Calculated properties

Compound  Symmetry  Method  Remark  Result
RbErSbF7  P-1, #2  r2SCAN+rVV10  4f moments left out  total spin moment per formula unit 0.00 μB
HfNbVTe6  P3m1, #156  rev-vdW-DF2  another spin order may be lower  net moment per formula unit 1.25 μB
Na2CoO2F  P-3m1  PBE+U  -  net moment 0.00 μB/formula unit
Ba2CuZn2Sb3  P6_3/mmc, #194  HSE06  -  net moment 0.00 μB/formula unit
LaCr3O6  C2/m, #12  r2SCAN+U  -  magnetic moment 0.00 μB/formula unit
BiPtO4  Pbcn, #60  r2SCAN+rVV10  -  magnetic moment 0.00 μB/formula unit
LiAgSe  F-43m, #216  r2SCAN  -  net moment 0.00 μB/formula unit
Hf3Mo2ReGe3  Amm2, #38  r2SCAN  the magnetic order is undecided  magnetic moment 0.68 μB per formula unit
YCoC2  Amm2, #38  r2SCAN  -  magnetic moment 0.00 μB/formula unit
chalcopyrite BeSiN2  -  r2SCANh  -  total spin moment per formula unit 0.00 μB
HfPtSn  F-43m  r2SCAN+rVV10  -  magnetic moment 0.00 μB per formula unit
Sc4TcRuCdAl  P4/mmm, #123  r2SCAN  -  total spin moment 0.00 μB/formula unit